r2SCAN shifted to the HSE06 gap predicts that Ca₃GeO₄Cl₂ [Pnma, no. 62] has an a-axis refractive index at 589 nm of 1.76, an index of refraction along b at a wavelength of 589 nm of 1.75 and an index of refraction for c-polarized light (589 nm) of 1.76. r2SCAN gives Lu₃Al₂B₃O₁₂ [Ia-3d, no. 230] a pressure dependence of the mean index of refraction d⟨n⟩/dP of 0.10 10⁻³ per GPa, a largest stress-optical coefficient of 1.47 per TPa, a highest AO figure of merit for longitudinal acoustic waves of 0.08 10⁻¹⁵ s³/kg and a Brillouin figure (n⁷p²/ρv)_max of 6.1 10⁻⁹ m² s/kg. r2SCAN with spin–orbit coupling predicts that conduction-band electrons in ordered InSe₀.₂₅S₀.₇₅ [Pmn2₁, no. 31] (remark: The undoped crystal's own electrons and holes change the coefficient by 10 μV/K or more up to 10¹⁸ per cm³ at 900 K, and the second set's often at heavier doping and lower temperature too. Those values hang on the gap, and on giving electrons and holes the same relaxation time. r2SCAN usually makes a gap too narrow. HSE06 gives these bands a gap of 1.48 eV) has a maximum S²σ/τ at 900 K for abs(S) ≥ 100 μV/K of 18 ×10¹⁰ W/(m K² s). r2SCAN gives Mn₈N [I4/mmm, no. 139] a site-resolved magnetic moment (N) of 0.05 μ_B.